[r2SCAN meta-GGA] hexagonal Mg₃Ir in P6₃cm: resistivity at 300 K = 13 μΩ cm
[r2SCAN meta-GGA] eta-Nb₃Ni₂Si: resistivity at 300 K = 240 μΩ cm
[r2SCAN meta-GGA] C15 Laves phase BaPd₂: resistivity at 300 K = 37 μΩ cm
[r2SCAN meta-GGA] tetragonal Cu₅SnSb in P4/mmm: resistivity at 300 K = 9 μΩ cm
[r2SCAN meta-GGA] tetragonal La₂PtAuAl₆ in P4mm: resistivity at 300 K = 26 μΩ cm
[r2SCAN meta-GGA] cubic ZrTiMoLi in F4̄3m: resistivity at 300 K = 29 μΩ cm
[r2SCAN meta-GGA] half-Heusler MgPtSb in F-43m: resistivity at 300 K = 12 μΩ cm
[r2SCAN meta-GGA] epsilon-Ag₃Sn: resistivity at 300 K = 10 μΩ cm [expt.: resistivity 12.5 μΩ cm (Cu3Ti type (oP8))]
[DFT (PBEsol)] LaC in I4/mmm: resistivity at 300 K = 15 μΩ cm
[r2SCAN meta-GGA] SrPdAs in P63/mmc: resistivity at 300 K = 35 μΩ cm
[r2SCAN meta-GGA] hexagonal Sc₃Cu₃GeSi₂ in P6̄2m: resistivity at 300 K = 29 μΩ cm
[PBEsol + spin-orbit coupling] Sc4HfN4 in R-3m: resistivity at 300 K = 24 μΩ cm